Simulation summary

Formula, Symmetry, Theory, Energy above hull [meV/atom], Cohesive energy [eV/atom], States at Fermi level [per eV per atom], Unenhanced Sommerfeld coefficient [mJ/(mol K²)], Density [g/cm³], Formation energy with spin-orbit coupling [eV/atom]
orthorhombic SnLi2, "Cmcm, #63", DFT-r2SCAN, 6, 2.55, 0.16, 1.11, 3.94, -0.408